DFT results

At the DFT (r2SCAN) level, CaIn [Cmmm] shows an interband ε2 (3 eV) of 8.2 and an interband ε2 (5 eV) of 4.9.